With r2SCAN+U, we obtain for Ca2AcUO6 in R3 an electron DOS mass m_de of 11 m₀, a conduction-band effective DOS at 300 K of 9.2e+20 cm⁻³, a ΔE to next CB (same spin) of 0.00 eV, a ΔE from CBM to opposite-spin CBM of 0.21 eV, a valence-band density-of-states effective mass of 29 m₀ and an effective density of states in the valence band at 300 K of 3.9e+21 cm⁻³.